Simulation summary

lithium iron(III) oxide (LiFeO2) in P-6m2 by r2SCAN+U => ΔEf -1.88 eV atom⁻¹; vs expt.: LiFeO2 (cubic, Fm-3m): formation enthalpy -769 kJ/mol, or -1.993 eV/atom (298 K)
CuCd2(PO4)2 in P-1 by DFT (PBE) => ΔEf -1.70 eV atom⁻¹
MgFe6P4 in P-6m2 by r2SCAN meta-GGA => ΔEf -0.37 eV atom⁻¹
LiNi5O5F in P4/mmm by r2SCAN+U => ΔEf -1.52 eV atom⁻¹
CoPtGeSi in Pmn21 by DFT (PBEsol) (remark: doubtful: it includes the strain energy of another functional's geometry) => ΔEf -0.53 eV atom⁻¹
MgCd2WO6 in I4/m by HSEsol => ΔEf -1.87 eV atom⁻¹
Cu2TlS2 in I4/mmm by DFT (PBE) => ΔEf -0.26 eV atom⁻¹
Rb2GeO3 in Cmc21 by r2SCAN meta-GGA => ΔEf -1.87 eV atom⁻¹